{"formula": "ThPt2Si2", "sg": "P4/nmm", "xc": "r²SCAN", "convex hull distance ΔE_hull [meV/atom]": 0.0, "cohesive energy (E_coh) [eV per atom]": 6.52, "D(EF) [per eV per atom]": 0.29, "bare Sommerfeld coefficient [mJ/(mol K²)]": 3.45, "ρ [g/cm3]": 12.56, "formation energy E_f calculated with spin–orbit coupling (SOC) [eV per atom]": -1.185}